First-principles data

La2Ir2Ag [Immm] | DFT-r2SCAN | imaginary part of the dielectric constant due to interband transitions at 3 eV 16 | imaginary part of the dielectric constant due to interband transitions at 5 eV 8.0
titanium osmium oxide (Ti₄Os₂O) [Fd3̄m] | DFT-r2SCAN | B_0 227 GPa
Ga₅P₃Se₃ [Pmm2], Mg replacing Ga, at (x, y, z) = (0, 0.34, 0.01), Wyckoff 2g | r2SCAN with HSE06 band edges (remark: further charges may be stable) | emission FWHM at 300 K for electron capture in charge state 0 0.33 eV
amorphous 43.4SnO₂·42.3ZnO·14.3Ga₂O₃ | r2SCAN+rVV10 (remark: a learned potential made the glass) | density ρ 6.083 g/cc | elastic modulus 109.846 GPa | average coordination number of the cations 5.075 | average bond length d_avg 2.008 Å | E_form -1.770 eV per atom
GeIn₂S [I4̄2d] | G₀W₀@HSE06 with spin-orbit coupling | E_inv (G0W0, negative for inverted bands) 0.81 eV | G0W0 class margin 0.81 eV
intermetallic Ca₂Au₂Ga₃ [C2/m] | DFT-r2SCAN | Fermi-level DOS projected onto Ca 3d orbitals (per eV per Ca atom) 0.43 | Fermi-level DOS projected onto Au 5d orbitals (per eV per Au atom) 0.088 | Fermi-level DOS projected onto Ga 4s orbitals (per eV per Ga atom) 0.052 | Fermi-level DOS projected onto Ga 4p orbitals (per eV per Ga atom) 0.45
Ag₂KPSSe₃ [Cm] | DFT-r2SCAN | non-SOC r2SCAN band gap 0.91 eV
C₁₄H₁₆CuN₈O₁₀ [P1̄] | r2SCAN+rVV10 | occupation n_2p per N atom 3.5 | occupied N 2p band centre relative to the VBM -5.34 eV | occupation n_1s per H atom 0.5 | occupied H 1s band centre relative to the VBM -7.61 eV
intermetallic MgAg₆Zn₈ [R3̄] | DFT-r2SCAN | bandwidth of hyperbolic dispersion 0.00 eV | mean imaginary dielectric constant ε₂ due to interband transitions at wavelengths of 800 to 2500 nm 61
O₂₄P₆SrZr₄ [R3̄], native Sr interstitial | r2SCAN with HSE06 band edges (remark: further charges may be stable) | ZPL (h⁺ capture at q = +1) 5.34 eV | d_FC (hole capture, initial charge state +1) 0.59 eV | mean phonon energy of the q → q + 1 hole-capture transition with q = +1 99 meV | lower bound on the electron–phonon coupling strength (Huang–Rhys S) for hole capture at defect charge +1 6.0 | emission peak energy for radiative hole capture in charge state +1 4.74 eV
B₂Ca₃GePd₉ [P3̄m1] | DFT-r2SCAN | Re(ε) at 633 nm -0.50 | imaginary permittivity ε″ at 633 nm 18
zirconium ruthenium silicide (ZrRu₆Si₅) [Cmmm] | HSE03 | D(E) averaged from about 0.4 eV below to about 0.4 eV above E_F 0.147 states/eV per atom
BiCaO₅P [P1̄], 600 K | DFT-r2SCAN | median phonon mean free path for heat conduction 10 nm | median group velocity of heat-carrying phonons 2.4 km s⁻¹ | median relaxation time of heat-carrying phonons 3.9 ps
BrNpO [R3̄m] | r2SCAN+rVV10 shifted to the HSE06 gap | n_⊥c (λ = 589 nm) 2.53 | index of refraction along c at a wavelength of 589 nm 2.26
NiS₂Te [R3̄m] | DFT-r2SCAN | zz component of the S electric-field-gradient tensor in its principal axis system 6.05 ×10²¹ V/m² | electric field gradient asymmetry η at the sulfur nucleus 0.14 | magnitude of the S quadrupole coupling constant 10.1 MHz | highest nuclear quadrupole resonance frequency of sulfur 5.09 MHz
AlB4Sb3As2 [R3m], +2.25% uniaxial strain along [11-20] | DFT-PBEsol (remark: doubtful: the cells may differ in a second way, such as a distortion that only some of them made, so their differences needn't come from the stated change) | average strain perpendicular to the loading direction -0.442 %
Cu2CdSiSe3S [Cm], Si vacancy | r2SCAN with HSE06 band edges (remark: further charges may be stable) | no. of unpaired e⁻ (charge +2) 0.00 | no. of unpaired e⁻ (charge +1) 1 | no. of unpaired e⁻ (charge 0) 0.00 | no. of unpaired e⁻ (charge -2) 2 | no. of unpaired e⁻ (charge -3) 1
π-phase Al₉FeMg₃Si₅ | DFT-r2SCAN | d_NN(Fe–Al) 2.39 Å | d_NN(Al–Si) 2.52 Å | d_NN(Mg–Si) 2.75 Å
silver zinc aluminum selenide (AgZn₂AlSe₄) [I4̄2m], (110) slab, AgAlSe₂-terminated, with Se beneath, from the bulk band edges | DFT-r2SCAN | surface ionization potential 5.82 eV
La4PN2Te2 [C2/m] | r2SCAN+rVV10 | ΔE_f -1.74 eV per atom
yttrium scandium indium nitride (YScIn₂N₄) [C2/m], ε_biax = +1.2% in the (001) plane | DFT-r2SCAN | atomic volume 13.0 Å^3/atom
Ra2SiO4 [Pnma], temperature: 300 | Boltzmann equation in the hybrid HSE06 | average lattice thermal conductivity at 300 K (HSE06) 0.86 W/mK | HSE06-BTE phonon thermal conductivity at 300 K, minimised over all directions 0.71 W/mK | ratio of κ_L along the most conductive direction to that along the least conductive at 300 K (Boltzmann transport, HSE06) 1.38 | HSE06 mean relative line width of the phonon modes at 300 K from the Peierls-Boltzmann equation 6.28 % | relative weight of the Wigner coherence term in κ_lat at 300 K (BTE with the HSE06 hybrid functional) 31.24 %
potassium calcium bismuth bromide (KCaBiBr₆) [P3̄1c] | r2SCAN+rVV10 shifted to the HSE06 gap | photon energy hν at the 1 per micron onset of direct absorption 4.67 eV | calculated absorption onset relative to the band gap 0.05 eV | photon energy hν at the 10 per micron onset of direct absorption 4.67 eV | absorption coefficient at 589 nm from direct transitions 0.00 per μm | photovoltaic efficiency limit of a 0.5 μm film from direct optical transitions 0.0 %
intermetallic CaNbRu [P4/nmm] | DFT-r2SCAN | average net Bader charge per Ca atom 1.31 e | average net Bader charge per Nb atom 0.81 e | average net Bader charge per Ru atom -2.12 e
scandium gold silicide (Sc₃Au₄Si₂) [C2/m] | DFT-r2SCAN | calculated energy gap including spin-orbit interaction 0.00 eV
Ti3Si2 [P4/mbm] | DFT-r2SCAN | 1D u_rms(Ti) at 298 K 0.063 Å | 1D u_rms(Si) at 298 K 0.063 Å
F₁₁H₂KTi₂(001) surface [P1̄], F-terminated, with K beneath, from the bulk band edges | DFT-r2SCAN | surface ionization potential 9.91 eV
magnesium platinum silicide (MgPt₃Si₂) [C2/m] | DFT-r2SCAN | average net Bader charge per Mg atom 1.68 e | average net Bader charge per Pt atom -1.37 e | average net Bader charge per Si atom 1.21 e
gallium aluminum arsenide (GaAl₂As₃) [P6₃mc], P replacing As (next to 4 Al), 1 in every 24 substituted | DFT-HSE06 | calculated largest spacing between adjacent energy levels near the Fermi level 1.858 eV | calculated ε(lowest unoccupied) − ε(highest occupied) 1.858 eV
cubic ThTe (100)/tetragonal Sr₂TiO₄ (001) stack | r2SCAN+rVV10 with HSE06 band edges (remark: this method failed a lab check: a barrier's change between two metals on one substrate) | n-type SBH -0.18 eV | p-type SBH 3.71 eV
Ge₂Li₄N₆Sr₃ [C2/m] | DFT-r2SCAN | bulk/shear modulus ratio 1.55 | P-wave velocity V_P 6.18 km s⁻¹ | v_t 3.64 km s⁻¹ | mean acoustic wave velocity 4.03 km s⁻¹ | Θ_D 512 K | lower limit of lattice thermal conductivity 1.4 W/mK
niobium gallium silicide (Nb₁₂Ga₃Si) [Pmmm] | DFT-r2SCAN | occupation n_4d per Nb atom 4.3 | barycentre of the filled part of the Nb 4d band referenced to the Fermi energy -1.92 eV | occupation n_4s per Ga atom 1.0 | barycentre of the filled part of the Ga 4s band referenced to the Fermi energy -7.07 eV | occupation n_4p per Ga atom 2.3 | barycentre of the filled part of the Ga 4p band referenced to the Fermi energy -2.65 eV